Simulation summary

| crystal | symmetry | method | result |
|---|---|---|---|
| Zr₄Ag₄Si₃Ge₅ | I4mm, No. 107 | GGA-PBEsol | unit cell volume 550.4 Å³; number of formula units Z 2 |
| magnesium yttrium gallium germanide MgYGaGe₂ | P3m1, No. 156 | r²SCAN | unit cell volume 108.5 Å³; number of atoms in the cell 5 |
| hafnium vanadium nitride HfVN₂ | P6̄m2, No. 187 | r²SCAN | unit cell volume 40.33 Å³; number of formula units Z 1 |
| Ba₂AuBi₅ intermetallic | I4mm, No. 107 | r²SCAN+rVV10 | unit cell volume 543.5 Å³; number of formula units Z 2; volume per atom 33.97 Å³ |